Formula & Space group & Case & Functional & Remark & Result \\
\hline
triclinic Al$_{11}$O$_{15}$N & P1, triclinic & - & r2SCAN & - & mean Bader basin volume (Al) 3.3 Å³; mean Bader basin volume (O) 13.1 Å³; mean Bader basin volume (N) 14.4 Å³ \\
Li7NbO6 & R3 & - & r2SCAN & - & highest polar longitudinal frequency 798 cm-1 \\
orthorhombic Pd$_{4}$Ge(001) slab & Cmmm, orthorhombic & half a layer of Pd termination above Pd$_{2}$Ge & r2SCAN & - & outer atoms move out from slab middle (Pd) -0.16 Å \\
orthorhombic Sc$_{3}$SiSe$_{2}$ & Immm, orthorhombic & - & r2SCAN & - & mean interband ε2 from 800 to 2500 nm 4.7 \\
rhombohedral ordered In$_{0.2}$Ga$_{0.2}$Al$_{0.6}$N & R3m, rhombohedral & - & r2SCAN & - & volume 11.6 Å³/atom \\
Ag3Au8In2 & Cmmm & - & r2SCAN & - & unscreened plasma energy of free electrons 6.28 eV; least unscreened plasma energy over polarisations 6.01 eV; plasmonic quality −ε1/ε2 at 633 nm 1.5; sunlight absorbed by an opaque piece 22 %; daylight through a 10 nm film 35 %; width of hyperbolic range 0.00 eV \\
rhombohedral TlBiIn$_{2}$I$_{6}$ & R3, rhombohedral & - & r2SCAN+rVV10 & - & electrons per atom (filled shells, Tl 6s) 1.9; band centre from the valence band top (filled shells, Tl 6s) -4.51 eV; electrons per atom (filled shells, Tl 6p) 1.0; electrons per atom (filled shells, Bi 6s) 2.0; band centre from the valence band top (filled shells, Bi 6s) -10.86 eV; electrons per atom (filled shells, Bi 6p) 2.3 \\
hexagonal Ca$_{2}$Mg$_{2}$CuP$_{3}$ & P6$_{3}$/mmc, hexagonal & - & r2SCAN & - & quadrupole coupling size (Mg) 2.88 MHz; highest NQR line (Mg) 0.863 MHz; field gradient Vzz (Cu) 9.09 ×10²¹ V/m²; field gradient's asymmetry (Cu) 0.00; quadrupole coupling size (Cu) 48.4 MHz; highest NQR line (Cu) 24.2 MHz \\
K3BaCe2O6 & C2/m & - & r2SCAN+U & - & formation energy -2.81 eV/atom \\
Cs3Ag2HgCl9 & P-3m1 & - & r2SCAN+rVV10 & - & field gradient Vzz (Ag) -0.03 ×10²¹ V/m² \\
hexagonal Co$_{3}$SnSi & P-6m2, hexagonal & - & r2SCAN & - & largest atomic moment 1.43 μB; magnetisation 0.00 T; size of the spin polarisation at Fermi level 0.00 %; lead of parallel spins over the best other order -17 meV per magnetic atom \\
rhombohedral SrZn(SeO$_{4}$)$_{2}$ & R-3, rhombohedral & hole carriers & HSE06+SOC & The holes are so heavy that they may hop rather than move in bands, which the calculation assumes & highest power factor over relaxation time (300 K) 25 ×10¹⁰ W/(m K² s); highest power factor over relaxation time (600 K) 30 ×10¹⁰ W/(m K² s); highest power factor over relaxation time (900 K) 29 ×10¹⁰ W/(m K² s) \\